Simulation summary

Eu2Re2O7 [Ima2] by DFT-r2SCAN => density of states at the Fermi level 0.75 per eV per atom